r2SCAN gives Mn3Ba8N8 in C2/m a states at the Fermi level per eV per atom of its element (Ba 5d) of 0.25, a states at the Fermi level per eV per atom of its element (Mn 3d) of 0.85 and a states at the Fermi level per eV per atom of its element (N 2p) of 0.30.
rVV10 predicts that half-Heusler SnCoTi has a net moment of 0.26 μB/atom. As measured, it has a saturation moment per atom of 0.119 μB (C1_b half-Heusler).